compound & space group & system & method & remark & result \\
\hline
lithium diphosphate & No. 2 & - & G0W0 with the Bethe-Salpeter equation (from r2SCAN) & - & computed optical band gap (G0W0-BSE) 8.25 eV; G0W0-BSE energy of the first direct exciton 8.27 eV; computed exciton binding energy included in the optical gap 1.36 eV \\
fcc Cu(111) on a tetragonal Cu₂CdSiTe₄(001) substrate & - & - & r2SCAN+rVV10 & - & smallest cross-interface atomic separation 2.36 angstrom; dipole potential step across the interface 0.88 eV \\
amorphous TiAlHfOx (Ti:Al:Hf = 42:29:29) & - & - & r2SCAN+rVV10 & a learned potential made the glass & cv (harmonic, 100 K) 0.164 J g⁻¹ K⁻¹; cv (harmonic, 150 K) 0.265 J g⁻¹ K⁻¹; cv (harmonic, 200 K) 0.349 J g⁻¹ K⁻¹; cv (harmonic, 250 K) 0.414 J g⁻¹ K⁻¹; cv (harmonic, 300 K) 0.463 J g⁻¹ K⁻¹; cv (harmonic, 400 K) 0.528 J g⁻¹ K⁻¹ \\
Fm-3m LiCl(100) on P42/mcm AgTaF6(001) & - & - & r2SCAN+rVV10 with HSE06 band edges & - & valence band offset (LiCl relative to AgTaF₆) 0.566 eV; conduction band offset (LiCl relative to AgTaF₆) 3.26 eV \\
Ba₂Sr₂Ca₃ & No. 166 & - & r²SCAN & - & abs(CQ) for Sr 14.2 MHz; highest pure quadrupole resonance frequency of strontium 2.37 MHz \\
P-1 Mg2V2O7(001) on P-3m1 BaMg2As2(0001) & - & - & r2SCAN+rVV10 with HSE06 band edges & - & valence band offset (Mg₂V₂O₇ relative to BaMg₂As₂) -3.51 eV; conduction band offset (Mg₂V₂O₇ relative to BaMg₂As₂) -0.860 eV \\
ScGeSbS₄ & No. 160 & - & vdW-DF-C09 & - & volume 22 Å³/atom \\
ZrNb₄Ir₅ & No. 123 & - & r²SCAN & - & computed bandgap energy 0.0 eV \\
NaCa₃RuO₆ & No. 167 & 99Ru Mössbauer spectroscopy & r²SCAN & - & Ru isomer shift relative to Ru metal 0.09 mm/s; electric quadrupole interaction parameter eQV_zz for ruthenium 0.06 mm/s; Vzz(Ru) 0.84 ×10²¹ V/m²; (Vxx − Vyy)/Vzz at the Ru site 0.00 \\
Ba₂SrO₃ & No. 71 & uniaxial [010] strain of +3%, laterally clamped & LDA & - & computed smallest valence-to-conduction band gap at the same k-point 2.313 eV \\
In₂AlAsSe₃ & No. 8 & - & HSE06 with spin–orbit coupling & - & Seebeck coefficient along the maximum-conductivity direction at zero doping and T = 900 K -262 μV/K; Seebeck coefficient S of the undoped material at 900 K along the axis of second-highest conductivity -725 μV/K; intrinsic Seebeck coefficient along the least conductive principal axis at 900 K -764 μV/K \\
ScMg4Cu5 & P4/mmm & - & r²SCAN & metallic, and in good metals electrons carry most of the heat & B/G 1.83; longitudinal sound velocity 5.25 km s⁻¹; shear wave velocity 2.95 km s⁻¹; average sound velocity 3.28 km s⁻¹; Debye temperature 391 K; minimum phonon thermal conductivity 0.99 W/m-K \\
LiTiPdGa & F-43m & - & PET-OMAD-S (machine-learned potential) & - & lowest optical-branch frequency at the BZ center (negative for an imaginary mode) 178.4 1/cm; κl,avg (300 K) 9.251 W/m-K; average lattice thermal conductivity of the isotopically pure crystal at 300 K 9.542 W/m-K \\
ScMn₂SiC & No. 63 & - & r²SCAN & - & computed bandgap energy 0.0 eV \\
Cu₇Ag & No. 65 & - & r²SCAN & - & bulk resistivity times mean free path along the axis where the product is largest 8.10 ×10⁻¹⁶ Ω m² \\
ZrGeSeS3 & Cmc21 & - & r2SCAN+rVV10 & - & m*h,∥c 0.24 m_e; mh* along b 1.2 m_e; hole mass along the a-axis 1.3 m_e \\
BaRh₂SiS₆ & No. 2 & - & r²SCAN & - & net spin moment 0.0 Bohr magnetons per atom \\
ZnFeGaO₄ & No. 74 & temperature: 300 & r2SCAN+U & without scattering by spins & r2SCAN+U Boltzmann-transport lattice thermal conductivity κl along the highest-κ direction at 300 K 20.40 W/m-K; average κL at 300 K without isotope scattering (r2SCAN+U, phonon BTE) 20.11 W/m-K; κL along a at 300 K (BTE, r2SCAN+U) 19.55 W/m-K; lattice thermal conductivity along the b axis at 300 K (BTE, r2SCAN+U) 19.58 W/m-K; lattice thermal conductivity along the c axis at 300 K (BTE, r2SCAN+U) 20.40 W/m-K \\
K₂AgAu₂ & No. 71 & - & r2SCAN+rVV10 & - & intermediate-to-maximum principal plasma frequency ratio 0.81; solar absorptance αs (flat surface) 48 %; daylight transmittance at a film thickness of 10 nm 60 %; −ε′/ε″ (633 nm) 0.77; reflectivity R(λ = 633 nm) 44 %; polarised reflectance contrast ΔR at 633 nm 63 points \\
Co3Nb2O8 & P-1 & - & r²SCAN & - & E_f -2.1 eV/atom \\
LaGaGe2 & P4/mmm & - & r²SCAN & - & Fermi-level density of states 0.39 per eV per atom \\
NiPtSi2 & P21/m & at 300 K & r²SCAN & - & frequency ω at which the normalized cumulative κL reaches 50% 56 1/cm; frequency ω at which the normalized cumulative κL reaches 90% 121 1/cm \\
SrRhO₃ & No. 63 & - & r²SCAN & - & avg. Bader vol. (Sr) 14.5 Å³; avg. Bader vol. (Rh) 11.2 Å³; avg. Bader vol. (O) 11.6 Å³ \\
TlBaSrYCu₂O₇ & No. 6 & - & r2SCAN+U & - & Vzz(Tl) -42.3 ×10²¹ V/m²; (Vxx − Vyy)/Vzz at the Tl site 0.57; Vzz(Ba) -3.32 ×10²¹ V/m²; (Vxx − Vyy)/Vzz at the Ba site 0.23; abs(CQ) for Ba 18.9 MHz; highest pure quadrupole resonance frequency of barium 9.55 MHz \\
MoBe₃ & No. 166 & - & r²SCAN & - & bulk modulus K 184 GPa \\
Tl₂Fe₂Br₇ & No. 8 & - & r2SCAN+U+rVV10 & - & E_f -0.8 eV/atom \\
Pb₃CdSn₃Te₇ & No. 1 & - & HSE06 & - & computed widest DOS gap near the Fermi level EF 0.611 eV; computed energy separation between the highest filled and lowest empty states 0.611 eV \\
TaMoAu & P21/m & - & r²SCAN & - & interband contribution to ε2 at 0.5 eV 67; interband contribution to ε2 at 0.75 eV 35; interband contribution to ε2 at 1 eV 28; interband contribution to ε2 at 1.25 eV 27; interband contribution to ε2 at 1.5 eV 29; interband contribution to ε2 at 2 eV 24 \\
La2IrPdC & P4/mmm & - & r²SCAN & - & ε1 at 633 nm -1.6; absorptive part ε2 of the complex permittivity for 633 nm light 18 \\
orthorhombic Pd₂B(101)/hexagonal perovskite Ba₅Ta₄O₁₅(0001) interface & - & - & r2SCAN+rVV10 with HSE06 band edges & this method failed a lab check: a barrier's change between two metals on one substrate & Schottky barrier to the conduction band 1.16 eV; Schottky barrier to the valence band 3.19 eV \\
Y₂Sc₂CBi₂ & No. 139 & - & r²SCAN & - & Vzz(Y) -8.64 ×10²¹ V/m²; (Vxx − Vyy)/Vzz at the Y site 0.00; Vzz(Sc) -11.4 ×10²¹ V/m²; (Vxx − Vyy)/Vzz at the Sc site 0.15; abs(CQ) for Sc 60.8 MHz; highest pure quadrupole resonance frequency of scandium 13.0 MHz \\
amorphous hafnium lanthanum silicon oxide (La/(Hf+La+Si) = 0.13, Si/(Hf+La+Si) = 0.06) & - & - & r2SCAN+rVV10 & a learned potential made the glass & gravimetric density 8.442 g/cm^3; Young's modulus 122.634 GPa; ⟨CN_cation⟩ 6.227; average nearest-neighbor bond length 2.141 angstrom; E_form -3.691 eV/atom \\